{"compound": "AlNb3O6", "space_group": "R3m, no. 160", "method": "r2SCAN", "remark": "the magnetic order is undecided", "max. atomic moment [μ_B]": 0.09, "magnetization [T]": 0.00, "modulus of the electron spin polarization P(EF) [%]": 59}